DFT results

HfSnSiGeO8 (space group Imm2); MACE-MPA-0 (machine-learned potential); unit cell volume (24 atoms): 256.1 Å³; volume per atom: 10.67 Å³
HfZr3O8 (hafnium zirconium oxide) (space group P-1); DFT-r2SCAN; volume of the conventional unit cell: 281.8 Å³; number of formula units Z: 2
Sn4TeSe3 (space group Pm); r²SCAN+rVV10; unit cell volume: 229.4 Å³; number of atoms in the cell: 8; volume per atom: 28.68 Å³
YCoSi (yttrium cobalt silicide) (space group P4/nmm); DFT-r2SCAN; conventional cell volume: 104.0 Å³; number of formula units Z: 2
T′-Nd2CuO4 (space group I4/mmm); optB86b-vdW; unit cell volume: 191.0 Å³; number of formula units Z: 2
K2Al2O3F2 (space group C2/m); DFT-r2SCAN; volume of the unit cell: 557.6 Å³; number of atoms in the cell: 36; volume per atom: 15.49 Å³
MgCdAlGa3Se8 (space group R3m); DFT (LDA); volume of the conventional unit cell (hexagonal axes, 42 atoms): 942.5 Å³; volume per atom: 22.44 Å³
SrMgHgN2 (space group I4mm); DFT-PBEsol; volume of the unit cell: 170.4 Å³; number of formula units Z: 2
Co2Al2Si (cobalt aluminum silicide) (space group P-3m1); DFT-r2SCAN; cell volume V (Z = 1): 63.35 Å³
Ge3C (space group Cm); DFT-PBEsol; volume of the conventional unit cell (24 atoms): 408.6 Å³; volume per atom: 17.03 Å³
Ni6BiSb (nickel bismuth antimonide) (space group Cmmm); vdW-DF2 (remark: doubtful: it relaxed to a cell whose proportions differ from the given one's by over 8%); unit-cell volume (16 atoms): 241.4 Å³; volume per atom: 15.09 Å³
Lu4Hf3O12 (lutetium hafnium oxide) (space group P-1); PBE0; unit cell volume (38 atoms): 479.9 Å³
Ge4SSe6Te (space group P3m1); HSE06+D3(BJ); unit cell volume: 259.0 Å³; number of formula units Z: 1; volume per atom: 21.58 Å³
Ca2N2I (space group C2/c); PET-MAD-S 1.6 (machine-learned potential); unit cell volume (Z = 4): 405.7 Å³
Rb2KAlF6 (rubidium potassium aluminum fluoride) (space group Fm-3m); DFT-r2SCAN; unit cell volume (40 atoms): 647.2 Å³; volume per atom: 16.18 Å³
InGaSb2 (space group Pna21); r²SCAN+rVV10; conventional cell volume: 501.8 Å³; number of formula units Z: 4